Be1 Cd2 Te3(010) slab in Cc by r2SCAN+rVV10 => surface ionization energy 5.56 eV
Cd1 Mg3 Se4 in P-43m by r2SCAN and r2SCAN+rVV10 (remark: signs depend on the cell's orientation) => Pockels coefficient (r41) -1.30 pm/V
C10H9AuBrNS in P-1 by r2SCAN+rVV10 => mean electron effective mass 3.60 m_e
Ti5CN3 in R3 by PBEsol => density 5.19 g/cm³, energy above competing phases 34 meV/atom, states at Fermi level 0.45 per eV per atom
Ba(BF4)2 in C2/m, interstitial F by r2SCAN with HSE06 band edges => unpaired electrons (charge +1) 0.00, unpaired electrons (charge 0) 1, unpaired electrons (charge -1) 0.00
Ba2 O6 Sr1 W1 in Fm-3m by HSEsol => lowest optical phonon at the zone centre (negative if imaginary) -146.9 cm⁻¹
NdCo2In in Pmma by r2SCAN (remark: 4f moments left out) => log moment slope with log volume 0.79, hydrostatic bulk modulus 80.6 GPa
Ca2Mg3Pt2Sn in Cm by r2SCAN => mean Bader charge (Ca) 1.36 e, mean Bader charge (Mg) 1.25 e, mean Bader charge (Pt) -2.92 e, mean Bader charge (Sn) -0.63 e